MEAM (force field) gives AlN [F-43m] (under uniaxial strain of -3% in the [110] direction, other dimensions fixed) an E(ε) − E(0) of 11.00 meV/atom and a stress along the uniaxial loading direction (positive for tension) of -11.74 GPa.